DFT results

* scheelite-type calcium tungsten oxide: PBE0 unit cell volume 315.1 Å³, number of formula units Z 4
* Sr2CdZnS4 (I-42m): r²SCAN unit cell volume 461.0 Å³, number of formula units Z 2, volume per atom 28.81 Å³
* Cd$_{2}$BaLi$_{3}$ (No. 191): PBEsol unit cell volume (Z = 1) 149.1 Å³
* SnGa$_{2}$ZnP$_{4}$ (No. 121): HSE06 unit cell volume 344.8 Å³, number of formula units Z 2